First-principles data

## Sr3Cu4Al2 (space group C2/m)
r2SCAN results
energy above the hull (EAH): 35 meV atom⁻¹
E_coh: 3.32 eV/atom
DOS at the Fermi level: 0.47 per eV per atom
γ_band: 9.99 mJ/(mol K²)
density ρ: 4.62 g/cm^3

## La2PdPtZn (space group P2_1/m)
r2SCAN results
energy above the hull (EAH): 71 meV atom⁻¹
E_coh: 4.69 eV/atom
DOS at the Fermi level: 0.61 per eV per atom
γ_band: 7.20 mJ/(mol K²)
density ρ: 9.01 g/cm^3
formation energy per atom including spin-orbit coupling: -0.860 eV/atom

## Ca2Ag7Al3 (space group P2/m)
r2SCAN results
energy above the hull (EAH): 1 meV atom⁻¹
E_coh: 3.17 eV/atom
DOS at the Fermi level: 0.41 per eV per atom
γ_band: 11.5 mJ/(mol K²)
density ρ: 6.40 g/cm^3

## TiWCrMn (space group F-43m)
r2SCAN results
energy above the hull (EAH): 97 meV atom⁻¹
E_coh: 4.83 eV/atom
DOS at the Fermi level: 0.57 per eV per atom
γ_band: 5.36 mJ/(mol K²)
density ρ: 10.5 g/cm^3
formation energy per atom including spin-orbit coupling: 0.019 eV/atom

## Ba2Ir7O18 (space group P-1)
r2SCAN results
energy above the hull (EAH): 0.0 meV atom⁻¹
E_coh: 5.17 eV/atom
DOS at the Fermi level: 0.35 per eV per atom
γ_band: 22.1 mJ/(mol K²)
density ρ: 9.67 g/cm^3
formation energy per atom including spin-orbit coupling: -1.306 eV/atom

## Zr4Fe (space group I4/m)
r2SCAN results
energy above the hull (EAH): 85 meV atom⁻¹
E_coh: 5.46 eV/atom
DOS at the Fermi level: 1.13 per eV per atom
γ_band: 13.30 mJ/(mol K²)
density ρ: 6.81 g/cm^3

## Ti2RuIn (space group P4/mmm)
r2SCAN results
energy above the hull (EAH): 109 meV atom⁻¹
E_coh: 4.96 eV/atom
DOS at the Fermi level: 0.85 per eV per atom
γ_band: 7.96 mJ/(mol K²)
density ρ: 7.65 g/cm^3

## B2 NiAl
r2SCAN results
energy above the hull (EAH): 0.0 meV atom⁻¹
E_coh: 4.80 eV/atom
DOS at the Fermi level: 0.39 per eV per atom
γ_band: 1.86 mJ/(mol K²)
density ρ: 6.06 g/cm^3
measured: density = 5.9 g/cm³ (298 K)

## Ni3Ir2Zn (space group P-1)
r2SCAN results
energy above the hull (EAH): 58 meV atom⁻¹
E_coh: 4.99 eV/atom
DOS at the Fermi level: 0.96 per eV per atom
γ_band: 13.50 mJ/(mol K²)
density ρ: 14.06 g/cm^3
formation energy per atom including spin-orbit coupling: -0.048 eV/atom

## TlBa5I4 (space group I4/m)
r²SCAN+rVV10 results
energy above the hull (EAH): 0.0 meV atom⁻¹
E_coh: 3.36 eV/atom
DOS at the Fermi level: 0.33 per eV per atom
γ_band: 7.7 mJ/(mol K²)
density ρ: 5.33 g/cm^3
formation energy per atom including spin-orbit coupling: -1.431 eV/atom

## Mn4Pd5Pt4 (space group I4/m)
r2SCAN results
energy above the hull (EAH): 29 meV atom⁻¹
E_coh: 4.79 eV/atom
DOS at the Fermi level: 0.59 per eV per atom
γ_band: 18.2 mJ/(mol K²)
density ρ: 13.16 g/cm^3
formation energy per atom including spin-orbit coupling: -0.454 eV/atom

## Mg3Ag2Zn4 (space group C2/m)
r2SCAN results
energy above the hull (EAH): 89 meV atom⁻¹
E_coh: 1.95 eV/atom
DOS at the Fermi level: 0.22 per eV per atom
γ_band: 4.59 mJ/(mol K²)
density ρ: 5.91 g/cm^3

## Ni2VSn (space group C2/m)
r2SCAN results
energy above the hull (EAH): 84 meV atom⁻¹
E_coh: 4.44 eV/atom
DOS at the Fermi level: 0.61 per eV per atom
γ_band: 5.72 mJ/(mol K²)
density ρ: 8.75 g/cm^3
formation energy per atom including spin-orbit coupling: -0.131 eV/atom

## Zr5Pd9P7 (space group Amm2)
r2SCAN results
energy above the hull (EAH): 0.0 meV atom⁻¹
E_coh: 5.25 eV/atom
DOS at the Fermi level: 0.28 per eV per atom
γ_band: 14.1 mJ/(mol K²)
density ρ: 8.19 g/cm^3

## CrPd2Pt (space group I-4m2)
r2SCAN results
energy above the hull (EAH): 21 meV atom⁻¹
E_coh: 4.56 eV/atom
DOS at the Fermi level: 0.88 per eV per atom
γ_band: 8.24 mJ/(mol K²)
density ρ: 12.96 g/cm^3
formation energy per atom including spin-orbit coupling: -0.215 eV/atom

## Ba2LaAu6 (space group P6/mmm)
r2SCAN results
energy above the hull (EAH): 42 meV atom⁻¹
E_coh: 3.97 eV/atom
DOS at the Fermi level: 0.59 per eV per atom
γ_band: 12.51 mJ/(mol K²)
density ρ: 11.03 g/cm^3
formation energy per atom including spin-orbit coupling: -0.793 eV/atom

## HgSb2 (space group I4_1/amd)
r²SCAN+rVV10 results
energy above the hull (EAH): 129 meV atom⁻¹
E_coh: 1.98 eV/atom
DOS at the Fermi level: 0.35 per eV per atom
γ_band: 2.49 mJ/(mol K²)
density ρ: 9.20 g/cm^3
formation energy per atom including spin-orbit coupling: 0.120 eV/atom

## Mg3AgGa12 (space group P4/mmm)
r2SCAN results
energy above the hull (EAH): 93 meV atom⁻¹
E_coh: 2.63 eV/atom
DOS at the Fermi level: 0.32 per eV per atom
γ_band: 11.8 mJ/(mol K²)
density ρ: 5.94 g/cm^3

## CuPd3O6 (space group Cmmm)
r2SCAN results
energy above the hull (EAH): 0.0 meV atom⁻¹
E_coh: 3.90 eV/atom
DOS at the Fermi level: 0.12 per eV per atom
γ_band: 2.9 mJ/(mol K²)
density ρ: 7.27 g/cm^3

## Tl3Ce3VSe8 (space group R-3m)
r²SCAN+rVV10 results
energy above the hull (EAH): 74 meV atom⁻¹
E_coh: 4.48 eV/atom
DOS at the Fermi level: 0.94 per eV per atom
γ_band: 33.1 mJ/(mol K²)
density ρ: 6.21 g/cm^3
formation energy per atom including spin-orbit coupling: -1.337 eV/atom

## La6Ni3Sn14 (space group Pmm2)
r2SCAN results
energy above the hull (EAH): 6 meV atom⁻¹
E_coh: 4.28 eV/atom
DOS at the Fermi level: 0.38 per eV per atom
γ_band: 20.7 mJ/(mol K²)
density ρ: 7.49 g/cm^3
formation energy per atom including spin-orbit coupling: -0.660 eV/atom

## LaNiCu2Zn (space group Imm2)
r2SCAN results
energy above the hull (EAH): 67 meV atom⁻¹
E_coh: 3.77 eV/atom
DOS at the Fermi level: 0.50 per eV per atom
γ_band: 5.85 mJ/(mol K²)
density ρ: 7.66 g/cm^3

## MgTa2Co2 (space group P4/mbm)
r2SCAN results
energy above the hull (EAH): 137 meV atom⁻¹
E_coh: 5.44 eV/atom
DOS at the Fermi level: 0.36 per eV per atom
γ_band: 4.20 mJ/(mol K²)
density ρ: 11.12 g/cm^3
formation energy per atom including spin-orbit coupling: -0.034 eV/atom

## Ni3InSn5 (space group P6/mmm)
r2SCAN results
energy above the hull (EAH): 124 meV atom⁻¹
E_coh: 3.66 eV/atom
DOS at the Fermi level: 0.62 per eV per atom
γ_band: 13.05 mJ/(mol K²)
density ρ: 7.89 g/cm^3
formation energy per atom including spin-orbit coupling: -0.033 eV/atom

## Sc5NiTe2 (space group Pbam)
r2SCAN results
energy above the hull (EAH): 80 meV atom⁻¹
E_coh: 4.41 eV/atom
DOS at the Fermi level: 0.83 per eV per atom
γ_band: 15.68 mJ/(mol K²)
density ρ: 5.09 g/cm^3
formation energy per atom including spin-orbit coupling: -0.740 eV/atom

## RbHgI6 (space group C2/m)
r²SCAN+rVV10 results
energy above the hull (EAH): 101 meV atom⁻¹
E_coh: 1.76 eV/atom
DOS at the Fermi level: 0.11 per eV per atom
γ_band: 2.00 mJ/(mol K²)
density ρ: 4.69 g/cm^3
formation energy per atom including spin-orbit coupling: -0.472 eV/atom

## Ta5Mo2 (space group P-1)
r2SCAN results
energy above the hull (EAH): 70 meV atom⁻¹
E_coh: 7.36 eV/atom
DOS at the Fermi level: 0.97 per eV per atom
γ_band: 15.96 mJ/(mol K²)
density ρ: 15.07 g/cm^3
formation energy per atom including spin-orbit coupling: -0.074 eV/atom

## LaY2Ir7Cu2 (space group R-3m)
r2SCAN results
energy above the hull (EAH): 0.0 meV atom⁻¹
E_coh: 6.48 eV/atom
DOS at the Fermi level: 0.60 per eV per atom
γ_band: 17.0 mJ/(mol K²)
density ρ: 14.34 g/cm^3
formation energy per atom including spin-orbit coupling: -0.667 eV/atom

## SrCa2LaAu4 (space group R-3m)
r2SCAN results
energy above the hull (EAH): 38 meV atom⁻¹
E_coh: 3.77 eV/atom
DOS at the Fermi level: 0.57 per eV per atom
γ_band: 10.72 mJ/(mol K²)
density ρ: 8.93 g/cm^3
formation energy per atom including spin-orbit coupling: -0.829 eV/atom

## Zr11Co4Cu9 (space group Cmmm)
r2SCAN results
energy above the hull (EAH): 66 meV atom⁻¹
E_coh: 5.01 eV/atom
DOS at the Fermi level: 0.77 per eV per atom
γ_band: 43.9 mJ/(mol K²)
density ρ: 7.60 g/cm^3

## MgMnCu4Al2 (space group I4_1/amd)
r2SCAN results
energy above the hull (EAH): 39 meV atom⁻¹
E_coh: 3.66 eV/atom
DOS at the Fermi level: 0.26 per eV per atom
γ_band: 4.96 mJ/(mol K²)
density ρ: 6.02 g/cm^3

## NiFeSe4 (space group C2/m)
r²SCAN+rVV10 results
energy above the hull (EAH): 55 meV atom⁻¹
E_coh: 3.73 eV/atom
DOS at the Fermi level: 0.47 per eV per atom
γ_band: 6.66 mJ/(mol K²)
density ρ: 6.40 g/cm^3